First-principles data

## ZnPbP₁₄ (space group Pnma, #62)
r2SCAN meta-GGA results
electron occupation of the 3d subshell per zinc atom: 10
occupied Zn 3d band center relative to the valence band maximum: -6.93 eV
electron occupation of the 6s subshell per lead atom: 1.9
occupied Pb 6s band center relative to the valence band maximum: -7.33 eV
electron occupation of the 6p subshell per lead atom: 1.8
occupied Pb 6p band center relative to the valence band maximum: -2.98 eV

## Cu₉Se₈ (space group R3m, #160)
r2SCAN meta-GGA results
electron occupation of the 3d subshell per copper atom: 9.6
centre of gravity of the occupied Cu 3d states with respect to the Fermi energy: -2.57 eV
electron occupation of the 4p subshell per selenium atom: 4.8
centre of gravity of the occupied Se 4p states with respect to the Fermi energy: -3.37 eV

## TmCo4B (space group P6/mmm)
r2SCAN meta-GGA results
electron occupation of the 5d subshell per thulium atom: 2.3
centre of gravity of the occupied Tm 5d states with respect to the Fermi energy: -2.93 eV
electron occupation of the 3d subshell per cobalt atom: 7.8
centre of gravity of the occupied Co 3d states with respect to the Fermi energy: -2.51 eV
electron occupation of the 2p subshell per boron atom: 2.7
centre of gravity of the occupied B 2p states with respect to the Fermi energy: -4.30 eV

## CaAc₂InN (space group P4/mmm, #123)
r2SCAN+rVV10 results
electron occupation of the 5p subshell per indium atom: 2.4
centre of gravity of the occupied In 5p states with respect to the Fermi energy: -1.02 eV
electron occupation of the 2p subshell per nitrogen atom: 4.1
centre of gravity of the occupied N 2p states with respect to the Fermi energy: -2.71 eV

## C₁₃H₁₃Cl₄N₂OSb (space group P-1, #2)
r2SCAN+rVV10 results
electron occupation of the 2p subshell per nitrogen atom: 3.6
occupied N 2p band center relative to the valence band maximum: -5.10 eV
electron occupation of the 1s subshell per hydrogen atom: 0.7
occupied H 1s band center relative to the valence band maximum: -6.01 eV
electron occupation of the 5s subshell per antimony atom: 1.9
occupied Sb 5s band center relative to the valence band maximum: -6.89 eV

## Mn₅Al (space group Cmmm, #65)
r2SCAN meta-GGA results
electron occupation of the 3d subshell per manganese atom: 5.6
centre of gravity of the occupied Mn 3d states with respect to the Fermi energy: -3.52 eV
electron occupation of the 3p subshell per aluminum atom: 3.1
centre of gravity of the occupied Al 3p states with respect to the Fermi energy: -3.36 eV

## Fe₂NiGa (space group I4/mmm, #139)
r2SCAN meta-GGA results
electron occupation of the 4p subshell per gallium atom: 2.7
centre of gravity of the occupied Ga 4p states with respect to the Fermi energy: -4.00 eV

## RbK₃Pt₂As₂ (space group Pm, #6)
r2SCAN+rVV10 results
electron occupation of the 4p subshell per rubidium atom: 6.0
centre of gravity of the occupied Rb 4p states with respect to the Fermi energy: -12.16 eV
electron occupation of the 3p subshell per potassium atom: 6.0
centre of gravity of the occupied K 3p states with respect to the Fermi energy: -14.95 eV
electron occupation of the 5d subshell per platinum atom: 9.1
centre of gravity of the occupied Pt 5d states with respect to the Fermi energy: -2.52 eV

## ZrRhGe₂ (space group Pbam, #55)
r2SCAN meta-GGA results
electron occupation of the 4d subshell per zirconium atom: 3.1
centre of gravity of the occupied Zr 4d states with respect to the Fermi energy: -2.56 eV
electron occupation of the 4d subshell per rhodium atom: 8.3
centre of gravity of the occupied Rh 4d states with respect to the Fermi energy: -3.27 eV
electron occupation of the 4s subshell per germanium atom: 1.4
centre of gravity of the occupied Ge 4s states with respect to the Fermi energy: -9.28 eV

## Mn(SCN)2 (space group C2/m)
r2SCAN+rVV10 results
electron occupation of the 3d subshell per manganese atom: 5.2
occupied Mn 3d band center relative to the valence band maximum: -2.46 eV
electron occupation of the 2p subshell per carbon atom: 2.1
occupied C 2p band center relative to the valence band maximum: -5.07 eV
electron occupation of the 2p subshell per nitrogen atom: 3.8
occupied N 2p band center relative to the valence band maximum: -4.68 eV

## Na₂ZnSbH (space group P2₁/m, #11)
r2SCAN meta-GGA results
electron occupation of the 3d subshell per zinc atom: 10
occupied Zn 3d band center relative to the valence band maximum: -7.02 eV
electron occupation of the 5s subshell per antimony atom: 1.7
occupied Sb 5s band center relative to the valence band maximum: -8.40 eV
electron occupation of the 5p subshell per antimony atom: 4.7
occupied Sb 5p band center relative to the valence band maximum: -1.27 eV

## Cu₂C₃N₃H₃I₂ (space group Cmc2₁, #36)
r2SCAN meta-GGA results
electron occupation of the 3d subshell per copper atom: 9.8
occupied Cu 3d band center relative to the valence band maximum: -1.29 eV
electron occupation of the 2p subshell per carbon atom: 2.2
occupied C 2p band center relative to the valence band maximum: -7.72 eV
electron occupation of the 2p subshell per nitrogen atom: 3.3
occupied N 2p band center relative to the valence band maximum: -6.12 eV

## Pd₃InSn₂ (space group P2₁/m, #11)
r2SCAN meta-GGA results
electron occupation of the 4d subshell per palladium atom: 9.3
centre of gravity of the occupied Pd 4d states with respect to the Fermi energy: -3.48 eV
electron occupation of the 5s subshell per indium atom: 1.2
centre of gravity of the occupied In 5s states with respect to the Fermi energy: -5.48 eV
electron occupation of the 5p subshell per indium atom: 1.9
centre of gravity of the occupied In 5p states with respect to the Fermi energy: -3.26 eV

## C16H15NOS (space group Cc)
r2SCAN+rVV10 results
electron occupation of the 2p subshell per carbon atom: 2.8
occupied C 2p band center relative to the valence band maximum: -4.81 eV
electron occupation of the 1s subshell per hydrogen atom: 0.7
occupied H 1s band center relative to the valence band maximum: -5.58 eV
electron occupation of the 2p subshell per oxygen atom: 4.7
occupied O 2p band center relative to the valence band maximum: -2.96 eV

## C₁₅H₁₄ClN₃O₅ (space group P-1, #2)
r2SCAN+rVV10 results
electron occupation of the 2p subshell per nitrogen atom: 2.8
occupied N 2p band center relative to the valence band maximum: -5.85 eV
electron occupation of the 3p subshell per chlorine atom: 5.0
occupied Cl 3p band center relative to the valence band maximum: -3.44 eV

## Bi(TeO3)F (space group P21/m)
r2SCAN meta-GGA results
electron occupation of the 5p subshell per tellurium atom: 1.9
occupied Te 5p band center relative to the valence band maximum: -3.96 eV
electron occupation of the 2p subshell per oxygen atom: 5.0
occupied O 2p band center relative to the valence band maximum: -2.42 eV
electron occupation of the 2p subshell per fluorine atom: 5.6
occupied F 2p band center relative to the valence band maximum: -3.52 eV